DFT results

formula & symmetry & theory & result \\
\hline
C2Cs2O6Zn & R-3m, #166 & r2SCAN+rVV10 & unit cell volume (hexagonal axes, 33 atoms) 489.7 Å³ \\
AlFO4Sr3 & I4/mcm, #140 & SevenNet-l3i5 (machine-learned potential) & unit cell volume (Z = 4) 525.9 Å³; volume per atom 14.61 Å³ \\
CsIrNbO6 & Imma & r²SCAN & unit cell volume 555.8 Å³; number of atoms in the cell 36 \\
B4CaIr4 & P42/n, #86 & r²SCAN & unit cell volume 228.8 Å³; number of formula units Z 2 \\
AlCl6Hg2Li & P1, #1 & PBEsol & unit cell volume (10 atoms) 268.2 Å³; volume per atom 26.82 Å³ \\
β-SnSe & Cmcm & vdW-DF3-opt2 & unit cell volume (Z = 4) 212.5 Å³; volume per atom 26.56 Å³ \\
C2Co13Tb2Y & P6/mmm, #191 & PBE & unit cell volume 227.5 Å³; number of formula units Z 1 \\
Hf4Ti2Os4Pd3 & I4/mmm & r²SCAN & unit cell volume (Z = 2) 427.4 Å³ \\
AlNZr2 & R-3m, #166 & PBEsol & unit cell volume (hexagonal axes) 193.2 Å³; number of formula units Z 3; volume per atom 16.10 Å³ \\
CaCu2Ge2Sc & P-3m1, #164 & SevenNet-0 (machine-learned potential) & unit cell volume (Z = 1) 111.0 Å³ \\
wurtzite ZnO & P63mc & PBE+D3 & unit cell volume 48.72 Å³; number of formula units Z 2 \\
zinc-blende GaSb & F-43m, #216 & LDA & unit cell volume (Z = 4) 222.1 Å³; volume per atom 27.76 Å³ \\
CuSScTe & C2/m, #12 & HSE06 & unit cell volume (Z = 4) 356.4 Å³ \\
Al2Co3Zr & P4/mmm, #123 & MACE-MPA-0 (machine-learned potential) & unit cell volume 78.81 Å³; number of atoms in the cell 6 \\
AlGaIn3N5 & R3m, #160 & PBEsol & unit cell volume (hexagonal axes) 408.7 Å³; number of formula units Z 3; volume per atom 13.62 Å³ \\
Hf3As4 & I-43d & r²SCAN & unit cell volume (28 atoms) 533.3 Å³; volume per atom 19.05 Å³ \\
Y2Pd5Ga4 & Fmmm & r²SCAN & unit cell volume (Z = 4) 808.7 Å³ \\
Ti2Ta2N3 & I4/mmm & HSEsol & unit cell volume (14 atoms) 152.6 Å³ \\
Cs3NaSe4 & Immm & PBEsol+D3(BJ) & unit cell volume (16 atoms) 582.1 Å³; volume per atom 36.38 Å³ \\
AgS4SbSn & Imma, #74 & r²SCAN & unit cell volume (Z = 4) 670.3 Å³; volume per atom 23.94 Å³ \\
Cu4Ge4HoY3 & P63mc, #186 & r2SCAN+rVV10 & unit cell volume (24 atoms) 448.1 Å³ \\
Au2BaSi & Pm, #6 & r²SCAN & unit cell volume 111.2 Å³; number of formula units Z 1; volume per atom 27.80 Å³ \\
Cd2Pb2S3Te & Pm, #6 & vdW-DF3-opt1 & unit cell volume 235.1 Å³; number of formula units Z 1 \\
Ag2CuMg3 & P4/mmm, #123 & MS-PBEl & unit cell volume 103.5 Å³; number of atoms in the cell 6 \\
GeHfS4 & I41/a, #88 & PBEsol & unit cell volume (Z = 4) 452.7 Å³; volume per atom 18.86 Å³ \\
Remeika phase Co4La3Sn13 & - & r²SCAN & unit cell volume 896.0 Å³; number of atoms in the cell 40; volume per atom 22.40 Å³ \\
LaNaO2 & I41/amd, #141 & PBE & unit cell volume (Z = 4) 269.4 Å³ \\
PdCl3 & C2/c & r2SCAN+rVV10 & unit cell volume (Z = 8) 705.6 Å³ \\
FeSi-type GaPd & - & vdW-DF3-opt2 & unit cell volume (Z = 4) 119.5 Å³; volume per atom 14.94 Å³ \\
Al2As4Ga3Sb & R3m, #160 & PBEsol & unit cell volume (hexagonal axes) 720.6 Å³; number of formula units Z 3 \\
PSSc & P4/nmm, #129 & LDA & unit cell volume (6 atoms) 94.35 Å³ \\
CoNi2Si6 & Immm, #71 & PET-OMat-S (machine-learned potential) & unit cell volume 234.8 Å³; number of formula units Z 2 \\